[r²SCAN] YZnSn in #194: cell volume (Z = 2) = 135.1 Å³
[GGA-PBE] PbSnSTe in #160: cell volume (hexagonal axes, 12 atoms) = 360.1 Å³, volume per atom = 30.01 Å³